DFT results

1. BaSrIr2N2 in P-4m2: r²SCAN formation energy -0.69 eV per atom
2. Pnma GdAlO3 (100)/Pnma GeS (001) interface: r2SCAN+rVV10 work of separation 0.741 J/m², shortest distance across 1.88 Å, interface dipole 0.162 eV